Calculated properties

NaLiCdO2 [#156] by r2SCAN => lowest Γ-point phonon frequency excluding acoustic modes (imaginary reported as negative) 119.9 cm^-1, mean high-frequency relative permittivity 3.871, directionally averaged long-wavelength refractive index 1.968
CaBi2SnO8 [#65], at 300 K by r2SCAN => phonon frequency at which cumulative κ_lat reaches 50% of the total 62 cm^-1, phonon frequency at which cumulative κ_lat reaches 90% of the total 154 cm^-1
NaBH4 [P42/nmc], holes by r²SCAN+SOC => thermoelectric power at 600 K and a carrier density of 1e+18 cm⁻³ 783 μV/K, thermoelectric power at 600 K and a carrier density of 1e+19 cm⁻³ 585 μV/K, thermoelectric power at 600 K and a carrier density of 1e+20 cm⁻³ 388 μV/K, thermoelectric power at 600 K and a carrier density of 1e+21 cm⁻³ 206 μV/K
LaY5Ag4 [P4/mmm] by r2SCAN => N(E_F) 0.80 per eV per atom
Sc3AuN [Imma] by r2SCAN => C11 227 GPa, C12 89.9 GPa, C13 62.9 GPa, C22 197 GPa, C23 99.2 GPa, C33 237 GPa
Tl2HgPdF6 [#225] by HSE06 => calculated lowest direct bandgap 2.65 eV
La2MnSbO7 [#74] by r²SCAN+U shifted to the HSE06 gap => calculated optical absorption onset relative to E_g 0.75 eV, direct absorption onset at α = 10 μm⁻¹ 3.41 eV, coefficient of direct absorption for 589 nm light 0.54 per μm, ideal solar cell efficiency η (thickness L = 0.5 μm, direct absorption) 10.5 %
RhCuIn3 [#107] by r2SCAN => heat of formation -0.10 eV atom⁻¹
Y2Co(SO4)2(TeO3)2 [P-1], at 300 K by r²SCAN+U => volumetric specific heat at constant volume 2.03 MJ/(m³ K)
Ba2SrYSe4 [P2/m] by r²SCAN+rVV10 => Ba 5d projected DOS at the Fermi level (states/eV per Ba atom) 0.46, Sr 4d projected DOS at the Fermi level (states/eV per Sr atom) 0.21, Y 4d projected DOS at the Fermi level (states/eV per Y atom) 0.70, Se 4p projected DOS at the Fermi level (states/eV per Se atom) 0.034
cubic PrMg(100)/orthorhombic SiS2(010) junction by r²SCAN+rVV10 (remark: this method failed a lab check: work of separation) => ideal work of separation (W_sep) 3.25 J m⁻²
MgHg2Zn2S5 [#119] by PBEsol => heat of formation -0.68 eV atom⁻¹
Ca3AlN3 [#123] by MS0 => average DOS within approximately ±0.2 eV of the Fermi level 0.306 states/eV per atom
SrCuInSe3 [#11], at 300 K by r²SCAN+rVV10 => size of cubic forces relative to harmonic forces in per cent for classical thermal motion 24, percentage contribution of four-phonon processes to the scattering of heat-carrying phonons 7, coherence contribution to lattice thermal conductivity in percent 16
AuAl2/diamond(111) contact by r²SCAN with HSE06 band edges (remark: this method failed its lab check) => E_c − E_F at the interface 4.27 eV, E_F − E_v at the interface 1.02 eV
C22H16Cl4CuS18 [#2] by HSE06 => calculated energy band gap 0.83 eV